First-principles data

Formula; Space group; Theory; E_form [eV/atom]
HgAlInS2Te2; C2; DFT (PBEsol); -0.5